Calculated properties

At the DFT (PBEsol) level, La2Ni3Pd2Au2 (space group No. 42) (remark: doubtful: the cell and its end members may not have kept one structure) shows an energy of mixing from La2Ni3Pd4 and La2Ni3Au4 in the Fmmm structure of -20.29 meV/atom.